Formula, Space group, System, Functional, Density of states within about 0.2 eV of the Fermi level [states/eV per atom]
MoSi₄Ti₃, "Pmmm, orthorhombic", +3% biaxial strain in the (001) plane, PBEsol+SOC, 0.645